1. tetragonal Mg31HgSe31 (P4mm): r2SCAN+rVV10 volume of the conventional unit cell (63 atoms) 1293 Å³
2. ZnN6 (P21/c): rVV10 volume of the unit cell 388.9 Å³, number of atoms in the cell 28, volume per atom 13.89 Å³
3. trigonal PdNi2 (P-3m1): EAM (force field) unit-cell volume (3 atoms) 37.44 Å³
4. cubic RbAuF2 (Pa-3): DFT (r2SCAN) unit-cell volume 360.0 Å³, number of formula units Z 4
5. willemite-II trisilicon tetranitride: DFT-PBEsol volume of the unit cell (Z = 4) 268.9 Å³
6. SrMgBiH (P4/nmm): vdW-DF3-opt1 unit cell volume (8 atoms) 186.0 Å³
7. monoclinic InGaBP3 (Cm): r2SCAN+rVV10 unit cell volume (Z = 2) 220.8 Å³, volume per atom 18.40 Å³
8. La2LuScO6 (P-6m2): r2SCAN+D3(BJ)-ATM unit cell volume (10 atoms) 155.2 Å³
9. rhombohedral Sn2Si3 (R3m): GFN1-xTB (tight binding) volume of the conventional unit cell (hexagonal axes) 780.3 Å³, number of formula units Z 6
10. C14H12N4O4 (P-1): r2SCAN+rVV10 unit cell volume (Z = 2) 650.8 Å³
11. hexagonal MgRh6As4 (P-6m2): DFT (r2SCAN) unit cell volume 166.8 Å³, number of atoms in the cell 11
12. tetragonal Sn2PbSi5 (P-42m): r2SCAN+SOC unit-cell volume 205.6 Å³, number of formula units Z 1